| Compound | Space group | System | Functional | Result |
|---|---|---|---|---|
| triclinic C14H19IN2 | P-1, no. 2 | - | r2SCAN+rVV10 | electron effective mass at 14° from [110] 7.5 m0; electron effective mass at 19° from [1−10] 14 m0; effective electron mass at 18° to the ab-plane normal 33 m0 |
| Sr13Al14 | C2/m | - | DFT-r2SCAN | formation energy from the elements -0.24 eV per atom |
| orthorhombic germanium monoxide | Pmn21, no. 31 | - | r2SCAN+rVV10 | mean net atomic charge of Ge from Bader analysis 1.30 e; mean net atomic charge of O from Bader analysis -1.30 e |
| tetragonal K2YbMgAs2 | P-4m2, no. 115 | - | r2SCAN+rVV10 | computed direct band gap with SOC 0.13 eV |
| tetragonal NiPd3S4 | P42/m, no. 84 | at 300 K | DFT-r2SCAN | κL along a in a single 100 nm grain 9.9 W/m·K; κL along b in a single 100 nm grain 9.9 W/m·K; κL ∥ c (within one 100 nm grain) 7.1 W/m·K |
| trigonal TiFe2P2 | P-3m1, no. 164 | - | DFT-r2SCAN | Im ε_inter at ħω = 3 eV 12; Im ε_inter at ħω = 5 eV 9.9 |
| triclinic Zr2ON2 | P1, no. 1 | - | DFT-r2SCAN | hole mass 17° off [11−1] 1.3 m0; hole effective mass at 19° from the normal to the ac plane 1.5 m0; hole mass 6° off [101] 3.2 m0 |
| PdIn6Ga2O8 | Fm-3m | at 600 K | DFT-r2SCAN | upper cut-off frequency enclosing 50% of the integrated spectral thermal conductivity κ(ω) 54 1/cm; upper cut-off frequency enclosing 90% of the integrated spectral thermal conductivity κ(ω) 131 1/cm |